Simulation summary

Compound, Space group, Method, Result
BaSrO2, R-3m, PET-MAD-S 1.6 (machine-learned potential), "unit cell volume (hexagonal axes, 12 atoms) 229.7 Å³; volume per atom 19.15 Å³"
triclinic CuVSb2S6, P1, r2SCAN+rVV10, unit cell volume 230.4 Å³; number of formula units Z 1; volume per atom 23.04 Å³
monoclinic Mn2Au2O5, C2/m, r2SCAN+U, unit cell volume (36 atoms) 508.0 Å³
face-centered cubic titanium, -, r²SCAN, unit cell volume (4 atoms) 69.45 Å³